{"formula": "Fr1 Na1 Po1", "sg": "P4/nmm, No. 129", "xc": "r²SCAN+rVV10", "mean Bader charge (Fr) [e]": 0.71, "mean Bader charge (Na) [e]": 0.81, "mean Bader charge (Po) [e]": -1.51}
{"formula": "Ca1 Mn6 P4", "sg": "P6̄m2, No. 187", "xc": "r2SCAN meta-GGA", "mean Bader charge (Ca) [e]": 1.35, "mean Bader charge (Mn) [e]": 0.70, "mean Bader charge (P) [e]": -1.38}
{"formula": "Zr2VB6", "sg": "P6/mmm", "xc": "r2SCAN meta-GGA", "mean Bader charge (Zr) [e]": 1.65, "mean Bader charge (V) [e]": 1.26, "mean Bader charge (B) [e]": -0.76}
{"formula": "Ba2Pt4AuIn3", "sg": "P-4m2", "xc": "r2SCAN meta-GGA", "mean Bader charge (Ba) [e]": 1.36, "mean Bader charge (Pt) [e]": -1.02, "mean Bader charge (Au) [e]": -0.43, "mean Bader charge (In) [e]": 0.59}
{"formula": "Ag2Zn3Ga2", "sg": "C2/m", "xc": "r2SCAN meta-GGA", "mean Bader charge (Ag) [e]": -0.30, "mean Bader charge (Zn) [e]": 0.13, "mean Bader charge (Ga) [e]": 0.10}
{"formula": "KAgCr2O7", "sg": "Pnma", "xc": "r2SCAN meta-GGA", "mean Bader charge (K) [e]": 0.90, "mean Bader charge (Ag) [e]": 0.92, "mean Bader charge (Cr) [e]": 2.16, "mean Bader charge (O) [e]": -0.88}
{"formula": "Au5 La2 Si3", "sg": "Ibam, No. 72", "xc": "r2SCAN meta-GGA", "mean Bader charge (La) [e]": 1.68, "mean Bader charge (Au) [e]": -0.95, "mean Bader charge (Si) [e]": 0.46}
{"formula": "Ca2 Li2 O13 Si5", "sg": "P1̄, No. 2", "xc": "r2SCAN meta-GGA", "mean Bader charge (Li) [e]": 0.91, "mean Bader charge (Ca) [e]": 1.64, "mean Bader charge (Si) [e]": 3.34, "mean Bader charge (O) [e]": -1.67}
{"formula": "Al1 Hf8", "sg": "I4/mmm, No. 139", "xc": "r2SCAN meta-GGA", "mean Bader charge (Hf) [e]": 0.14, "mean Bader charge (Al) [e]": -1.07}
{"formula": "Co3 P1 Ta2", "sg": "P6₃/mmc, No. 194", "xc": "r2SCAN meta-GGA", "mean Bader charge (Ta) [e]": 1.13, "mean Bader charge (Co) [e]": -0.45, "mean Bader charge (P) [e]": -0.91}
{"formula": "Ag1 Au1 Pt2", "sg": "C2/m, No. 12", "xc": "r2SCAN meta-GGA", "mean Bader charge (Pt) [e]": -0.13, "mean Bader charge (Ag) [e]": 0.31, "mean Bader charge (Au) [e]": -0.04}
{"formula": "Cu1 F6 Hg1 K2", "sg": "I4/m, No. 87", "xc": "r²SCAN+U", "mean Bader charge (K) [e]": 0.90, "mean Bader charge (Cu) [e]": 1.43, "mean Bader charge (Hg) [e]": 1.30, "mean Bader charge (F) [e]": -0.76}
{"formula": "Br9 K3 Li1 Mn2", "sg": "P3̄m1, No. 164", "xc": "r²SCAN+U+rVV10", "mean Bader charge (K) [e]": 0.89, "mean Bader charge (Li) [e]": 0.91, "mean Bader charge (Mn) [e]": 1.40, "mean Bader charge (Br) [e]": -0.71}
{"formula": "PaAgSbN", "sg": "P4/nmm", "xc": "r2SCAN meta-GGA", "mean Bader charge (Pa) [e]": 2.27, "mean Bader charge (Ag) [e]": 0.00, "mean Bader charge (Sb) [e]": -0.71, "mean Bader charge (N) [e]": -1.56}
{"formula": "Br3 I2 Rb6", "sg": "C2/m, No. 12", "xc": "r²SCAN+rVV10", "mean Bader charge (Rb) [e]": 0.79, "mean Bader charge (I) [e]": -0.84, "mean Bader charge (Br) [e]": -0.86}
{"formula": "lanthanum disilicate", "sg": "P1, No. 1", "xc": "r2SCAN meta-GGA", "mean Bader charge (La) [e]": 2.26, "mean Bader charge (Si) [e]": 3.30, "mean Bader charge (O) [e]": -1.59}
{"formula": "Pb1 Ra4 S5", "sg": "I4, No. 79", "xc": "r²SCAN+rVV10", "mean Bader charge (Ra) [e]": 1.50, "mean Bader charge (Pb) [e]": 0.98, "mean Bader charge (S) [e]": -1.39}
{"formula": "K2LiLuCl6", "sg": "Fm-3m", "xc": "r²SCAN+rVV10", "mean Bader charge (K) [e]": 0.90, "mean Bader charge (Li) [e]": 0.91, "mean Bader charge (Lu) [e]": 2.12, "mean Bader charge (Cl) [e]": -0.80}
{"formula": "Fe1 Nb1 Pt4", "sg": "C2/m, No. 12", "xc": "r2SCAN meta-GGA", "mean Bader charge (Nb) [e]": 1.61, "mean Bader charge (Fe) [e]": 0.77, "mean Bader charge (Pt) [e]": -0.59}
{"formula": "LaRhIrGa2", "sg": "P4/nmm", "xc": "r2SCAN meta-GGA", "mean Bader charge (La) [e]": 1.65, "mean Bader charge (Rh) [e]": -0.84, "mean Bader charge (Ir) [e]": -1.51, "mean Bader charge (Ga) [e]": 0.35}
{"formula": "Sr2YMnS5", "sg": "Cmc21", "xc": "r2SCAN meta-GGA", "mean Bader charge (Sr) [e]": 1.56, "mean Bader charge (Y) [e]": 2.01, "mean Bader charge (Mn) [e]": 1.21, "mean Bader charge (S) [e]": -1.27}
{"formula": "carbon tetrachloride-III", "xc": "r²SCAN+rVV10", "mean Bader charge (C) [e]": 0.52, "mean Bader charge (Cl) [e]": -0.13}
{"formula": "Fe1 K1 O4 P1", "sg": "P2₁/c, No. 14", "xc": "r²SCAN+U", "mean Bader charge (K) [e]": 0.88, "mean Bader charge (Fe) [e]": 1.48, "mean Bader charge (P) [e]": 3.86, "mean Bader charge (O) [e]": -1.56}
{"formula": "Au1 Sr4 Zn1", "sg": "P4/mmm, No. 123", "xc": "r2SCAN meta-GGA", "mean Bader charge (Sr) [e]": 1.00, "mean Bader charge (Au) [e]": -1.99, "mean Bader charge (Zn) [e]": -2.02}
{"formula": "Li2PbSiSe3S", "sg": "Cm", "xc": "r2SCAN meta-GGA", "mean Bader charge (Li) [e]": 0.89, "mean Bader charge (Pb) [e]": 1.06, "mean Bader charge (Si) [e]": 2.38, "mean Bader charge (Se) [e]": -1.27, "mean Bader charge (S) [e]": -1.41}
{"formula": "LaCo4Ga", "sg": "P6/mmm", "xc": "r2SCAN meta-GGA", "mean Bader charge (La) [e]": 1.39, "mean Bader charge (Co) [e]": -0.29, "mean Bader charge (Ga) [e]": -0.23}
{"formula": "In7 Ni5 Sc1", "sg": "Imm2, No. 44", "xc": "r2SCAN meta-GGA", "mean Bader charge (Sc) [e]": 1.48, "mean Bader charge (Ni) [e]": -0.38, "mean Bader charge (In) [e]": 0.06}
{"formula": "cesium ozonide", "sg": "P2₁/c, No. 14", "xc": "r2SCAN meta-GGA", "mean Bader charge (Cs) [e]": 0.90, "mean Bader charge (O) [e]": -0.30}
{"formula": "Al1 Pd1 Rh1", "sg": "I4mm, No. 107", "xc": "r2SCAN meta-GGA", "mean Bader charge (Rh) [e]": -1.22, "mean Bader charge (Pd) [e]": -0.87, "mean Bader charge (Al) [e]": 2.09}
{"formula": "B1 Mg1 Rh3", "sg": "Pm3̄m, No. 221", "xc": "r2SCAN meta-GGA", "mean Bader charge (Mg) [e]": 1.63, "mean Bader charge (Rh) [e]": -0.54, "mean Bader charge (B) [e]": -0.01}
{"formula": "La3 N11 Si6", "sg": "P4bm, No. 100", "xc": "r2SCAN meta-GGA", "mean Bader charge (La) [e]": 2.01, "mean Bader charge (Si) [e]": 3.18, "mean Bader charge (N) [e]": -2.28}
{"formula": "Sc3AuCN", "sg": "P-3m1", "xc": "r2SCAN meta-GGA", "mean Bader charge (Sc) [e]": 1.71, "mean Bader charge (Au) [e]": -1.08, "mean Bader charge (C) [e]": -2.09, "mean Bader charge (N) [e]": -1.96}